Calculated properties

## monoclinic As1 S2 Ti2 [C2/m, No. 12]
r2SCAN+D3(BJ) results
DOS near E<sub>F</sub> (about ±0.4 eV): 0.709 states/eV per atom
highest phonon frequency at q = 0 for the cell used in the calculation: 369.8 1/cm